DFT results

Formula & Symmetry & System & lab value & Functional & Remark & Energy of formation [eV/atom] \\
\hline
ordered Mg0.5Zn1.5Rh & P21/m & - & - & r2SCAN & - & -0.42 \\
Ga2Al3N3P2 & R3m & - & - & PET-OMAD-S (machine-learned potential) & - & -0.62 \\
CsMgScF6 & Imma & - & - & r2SCAN & - & -3.89 \\
VNbWC3 & I4mm & - & - & PET-MAD-S 1.6 (machine-learned potential) & - & -0.34 \\
Y3Zn2 & P4/mbm & - & - & r2SCAN & - & -0.27 \\
YAP (yttrium monoaluminate) & - & - & formation enthalpy = -1813.4 kJ/mol (perovskite, 298 K) & RPBE & - & -3.10 \\
Ti2Rh3Ir3 & Pm & - & - & r2SCAN & - & -0.69 \\
Gd3In5O12 & P-3m1 & - & - & r2SCAN & - & -2.43 \\
Cs2SeCl4 & I4/mmm & - & - & r2SCAN+rVV10 & - & -1.54 \\
Ba2YCu2CoO7 & Pmmm & - & - & r2SCAN+U & - & -2.17 \\
Li2NiPt3 & P-62m & - & - & r2SCAN & - & -0.40 \\
Rb3Li2PuF9 & P-3m1 & - & - & r2SCAN+U & - & -3.31 \\
Hf2Rh3Al9 & C2/c & - & - & r2SCAN & - & -0.80 \\
Pt16ZrBi & C2/m & - & - & r2SCAN & - & -0.26 \\
antifluorite potassium monoxide & Fm-3m & - & formation enthalpy = -86 kcal/mol (298 K) & PET-OMATPES (a learned potential that was trained on r2SCAN), at its own relaxed structure and not DFT's & - & -1.23 \\
Ca3VN3 & Cmcm & - & - & PBEsol & - & -1.18 \\
LiAgScAlS4 & I-4 & - & - & LDA & - & -1.27 \\
RuSn4Te2 & P-3m1 & - & - & r2SCAN & - & -0.07 \\
yttrium sulfide fluoride & C2/m & - & - & r2SCAN & - & -3.31 \\
chromium tetraphosphide & Immm & - & - & optB88-vdW & doubtful: it includes the strain energy of another functional's geometry & 0.14 \\
U2O2Cl5 & Cmmm & - & U2O2Cl5 (phase not stated): formation enthalpy = -2197.4 kJ/mol (single crystal, 298 K) & PBEsol & - & -2.20 \\
Ni5AgIn9 & P31m & - & - & SOGGA & doubtful: it includes the strain energy of another functional's geometry & -0.17 \\
SmAu2In & Fm-3m & - & - & r2SCAN & - & -0.78 \\
Mg4RhNiAuAg & R3m & 1 + 1 superlattice & - & r2SCAN & - & -0.35 \\